compound & symmetry & method & cell volume [Å³] & number of formula units Z \\
\hline
Na2Cu2Se3 & C2/m & DFT-r2SCAN & 577.1 & 4 \\